First-principles data

Formula, Symmetry, Theory, Result
Ca₂Pd₂ZnGa, "Ibam, orthorhombic", r2SCAN meta-GGA, interband ε_2 at 0.5 eV 89; interband ε_2 at 0.75 eV 53; interband ε_2 at 1 eV 33; interband ε_2 at 1.25 eV 21; interband ε_2 at 1.5 eV 16; interband ε_2 at 2 eV 11
Nb₄CS₅, "C2/m, monoclinic", r2SCAN meta-GGA, interband ε_2 at 3 eV 11; interband ε_2 at 5 eV 11
Co₂P, "Pnma, orthorhombic", r2SCAN meta-GGA, interband ε_2 at 0.5 eV 38; interband ε_2 at 0.75 eV 38; interband ε_2 at 1 eV 34; interband ε_2 at 1.25 eV 27; interband ε_2 at 1.5 eV 26; interband ε_2 at 2 eV 22
FeRh₄CuAl₂, "P4/mmm, tetragonal", r2SCAN meta-GGA, interband ε_2 at 3 eV 17; interband ε_2 at 5 eV 5.2
Ta2WB2, P4/mbm, r2SCAN meta-GGA, interband ε_2 at 3 eV 19; interband ε_2 at 5 eV 14
CrFe₂, "P-3m1, trigonal", r2SCAN meta-GGA, interband ε_2 at 0.5 eV 42; interband ε_2 at 0.75 eV 43; interband ε_2 at 1 eV 48; interband ε_2 at 1.25 eV 39; interband ε_2 at 1.5 eV 29; interband ε_2 at 2 eV 27
YbRuIrSi2, I-4m2, r2SCAN meta-GGA, interband ε_2 at 0.5 eV 53; interband ε_2 at 0.75 eV 36; interband ε_2 at 1 eV 24; interband ε_2 at 1.25 eV 15; interband ε_2 at 1.5 eV 14; interband ε_2 at 2 eV 16
Ba₂Ir₃PdSb₄, "P-4m2, tetragonal", r2SCAN meta-GGA, interband ε_2 at 3 eV 7.2; interband ε_2 at 5 eV 8.1
Rh₂Zn₂B, "P4/mbm, tetragonal", r2SCAN meta-GGA, interband ε_2 at 0.5 eV 12; interband ε_2 at 0.75 eV 9.0; interband ε_2 at 1 eV 10; interband ε_2 at 1.25 eV 16; interband ε_2 at 1.5 eV 13; interband ε_2 at 2 eV 13
VMnSi4, C2/m, r2SCAN meta-GGA, interband ε_2 at 0.5 eV 19; interband ε_2 at 0.75 eV 17; interband ε_2 at 1 eV 12; interband ε_2 at 1.25 eV 11; interband ε_2 at 1.5 eV 12; interband ε_2 at 2 eV 12
Ba₄Nb₄O₁₁, "P4/mmm, tetragonal", r2SCAN meta-GGA, interband ε_2 at 3 eV 1.8; interband ε_2 at 5 eV 2.9
NbNi₁₂Sn₃, "P4/mmm, tetragonal", r2SCAN meta-GGA, interband ε_2 at 0.5 eV 45; interband ε_2 at 0.75 eV 68; interband ε_2 at 1 eV 74; interband ε_2 at 1.25 eV 59; interband ε_2 at 1.5 eV 46; interband ε_2 at 2 eV 22
UPb3, Pm-3m, r2SCAN meta-GGA, interband ε_2 at 3 eV 14; interband ε_2 at 5 eV 8.8
Zr2CuZn16, R3m, r2SCAN meta-GGA, interband ε_2 at 3 eV 25; interband ε_2 at 5 eV 7.3
TlCu4S3, P4/mmm, r2SCAN meta-GGA, interband ε_2 at 3 eV 4.8; interband ε_2 at 5 eV 5.6
Hf5NbN6, C2/m, r2SCAN meta-GGA, interband ε_2 at 0.5 eV 15; interband ε_2 at 0.75 eV 96; interband ε_2 at 1 eV 97; interband ε_2 at 1.25 eV 47; interband ε_2 at 1.5 eV 23; interband ε_2 at 2 eV 8.3
Mg₄ScNb₃N₈, "R-3m, rhombohedral", r2SCAN meta-GGA, interband ε_2 at 3 eV 9.2; interband ε_2 at 5 eV 4.0
La₂FeAgN, "P4/mmm, tetragonal", r2SCAN meta-GGA, interband ε_2 at 3 eV 8.8; interband ε_2 at 5 eV 5.9
RhIr₃, "I4/mmm, tetragonal", r2SCAN meta-GGA, interband ε_2 at 3 eV 17; interband ε_2 at 5 eV 4.7
Ti₃Rh₂Si₃, "Cmcm, orthorhombic", r2SCAN meta-GGA, interband ε_2 at 0.5 eV 51; interband ε_2 at 0.75 eV 31; interband ε_2 at 1 eV 26; interband ε_2 at 1.25 eV 28; interband ε_2 at 1.5 eV 27; interband ε_2 at 2 eV 23
Mg₇Ga₄, "P-6m2, hexagonal", r2SCAN meta-GGA, interband ε_2 at 0.5 eV 58; interband ε_2 at 0.75 eV 41; interband ε_2 at 1 eV 26; interband ε_2 at 1.25 eV 24; interband ε_2 at 1.5 eV 26; interband ε_2 at 2 eV 49
LaRhPF, "P4/nmm, tetragonal", r2SCAN meta-GGA, interband ε_2 at 3 eV 11; interband ε_2 at 5 eV 5.6
Ba₂Pd₆CuGe, "C2/m, monoclinic", r2SCAN meta-GGA, interband ε_2 at 3 eV 11; interband ε_2 at 5 eV 4.5
Ba₂Mg₃ZnSn₄, "P-4m2, tetragonal", r2SCAN meta-GGA, interband ε_2 at 3 eV 18; interband ε_2 at 5 eV 4.7
Hf3TiN, Pm-3m, r2SCAN meta-GGA, interband ε_2 at 0.5 eV 56; interband ε_2 at 0.75 eV 57; interband ε_2 at 1 eV 31; interband ε_2 at 1.25 eV 24; interband ε_2 at 1.5 eV 28; interband ε_2 at 2 eV 13
CoB, I41/amd, r2SCAN meta-GGA, interband ε_2 at 3 eV 11; interband ε_2 at 5 eV 10
La₂MgRh₃Ga₄, "P-4m2, tetragonal", r2SCAN meta-GGA, interband ε_2 at 3 eV 9.2; interband ε_2 at 5 eV 6.4
Y₂ScRu₅B₂, "P4/mbm, tetragonal", r2SCAN meta-GGA, interband ε_2 at 0.5 eV 133; interband ε_2 at 0.75 eV 66; interband ε_2 at 1 eV 35; interband ε_2 at 1.25 eV 22; interband ε_2 at 1.5 eV 18; interband ε_2 at 2 eV 11
Tm₄Os₇Ge₆, "Im-3m, cubic", r2SCAN meta-GGA, interband ε_2 at 0.5 eV 34; interband ε_2 at 0.75 eV 30; interband ε_2 at 1 eV 23; interband ε_2 at 1.25 eV 18; interband ε_2 at 1.5 eV 24; interband ε_2 at 2 eV 14
ZrTi₂InB, "P4/mmm, tetragonal", r2SCAN meta-GGA, interband ε_2 at 0.5 eV 36; interband ε_2 at 0.75 eV 19; interband ε_2 at 1 eV 12; interband ε_2 at 1.25 eV 12; interband ε_2 at 1.5 eV 19; interband ε_2 at 2 eV 23
Zr₂Pd₃Au₄, "C2/m, monoclinic", r2SCAN meta-GGA, interband ε_2 at 0.5 eV 49; interband ε_2 at 0.75 eV 35; interband ε_2 at 1 eV 24; interband ε_2 at 1.25 eV 23; interband ε_2 at 1.5 eV 21; interband ε_2 at 2 eV 20
Mg₃TiPt₂, "Fd-3m, cubic", r2SCAN meta-GGA, interband ε_2 at 3 eV 14; interband ε_2 at 5 eV 6.8